Calculated properties

NaSi (sodium silicide) (C2/c), 300 K; r2SCAN; lattice thermal conductivity κ_L in the a direction 0.74 W/(m K); κ_ph ∥ b 0.60 W/(m K); lattice thermal conductivity along the c axis 0.71 W/(m K)
SrMn(PO4)2 (P-3); r²SCAN+U; calculated minimum direct band gap 2.42 eV
Mg₂LiNi intermetallic (P4/mmm), in the Mg₂PdNi lattice; r2SCAN; calculated electronic band gap 0.0 eV
SrCaAu2Al2 (P-3m1); PET-OMat-S (machine-learned potential); lowest ω_opt(Γ) (< 0 if imaginary) 51.65 cm⁻¹